DFT results

Calculations on TlH (#225) with PET-OMAD-S (machine-learned potential) yield a unit-cell volume (8 atoms) of 138.5 Å³.
Calculations on Ge6S2SeTe3 (#12) with DFT (PBEsol) yield a unit-cell volume of 541.4 Å³, a number of atoms in the cell of 24 and a volume per atom of 22.56 Å³.